DFT results

| crystal | symmetry | method | ω_p,intra [eV] |
|---|---|---|---|
| Ta3Te2 | I4/mmm | r²SCAN, from the optical spectrum | 4.28 |